DFT results

3R-niobium(IV) sulfide was studied in LDA, where its cell volume (hexagonal axes) equals 162.0 Å³, its number of atoms in the cell equals 9 and its volume per atom equals 18.00 Å³. Ba2ZnN2 (I4/mmm, #139) was studied in PBEsol, where its cell volume equals 217.9 Å³ and its number of formula units Z equals 2. Within PBEsol, Sc3Ni2Zn (P4/mmm, #123) is found to have a cell volume of 96.71 Å³, a number of atoms in the cell of 6 and a volume per atom of 16.12 Å³. Within PBEsol, Ag4NiPtSe4 (Cm) is found to have a cell volume of 381.5 Å³, a number of formula units Z of 2 and a volume per atom of 19.08 Å³. Within PBEsol, CoIrAl2 (P4/mmm, #123) is found to have a cell volume (Z = 1) of 49.45 Å³. Within r2SCAN, LiSm2FeO6 (P2_1/c, #14) is found to have a cell volume (20 atoms) of 218.0 Å³. AgNbMo2Te6 (P6_3/mcm, #193) was studied in r²SCAN+rVV10, where its cell volume (Z = 2) equals 514.8 Å³. Within PBEsol, HgSnSeTe (R3m, #160) is found to have a cell volume (hexagonal axes) of 318.1 Å³ and a number of formula units Z of 3. Within r²SCAN+rVV10, Ba2BiInO6 (Fm-3m) is found to have a cell volume of 599.2 Å³ and a number of atoms in the cell of 40. Cs2CdGeTe4 (I-42m) was studied in HSE06, where its cell volume (Z = 2) equals 639.4 Å³. Sr2NiSi3 (Pmm2, #25) was studied in SevenNet-l3i5 (machine-learned potential), where its cell volume equals 133.4 Å³ and its number of atoms in the cell equals 6. Within LDA, IrPt2Pd (P4/mmm, #123) is found to have a cell volume of 57.86 Å³ and a number of atoms in the cell of 4. InRhPuO6 (P-31c, #163) was studied in r2SCAN, where its cell volume equals 223.2 Å³, its number of atoms in the cell equals 18 and its volume per atom equals 12.40 Å³. TaSnSe2 (P-6m2, #187) was studied in PET-MAD-S 1.6 (machine-learned potential), where its cell volume (Z = 1) equals 95.24 Å³ and its volume per atom equals 23.81 Å³. Within r2SCAN, ScZr2Ni (P4mm, #99) is found to have a cell volume (4 atoms) of 79.20 Å³ and a volume per atom of 19.80 Å³. Ru3Ge7 (Im-3m, #229) was studied in PBEsol, where its cell volume (40 atoms) equals 644.4 Å³ and its volume per atom equals 16.11 Å³.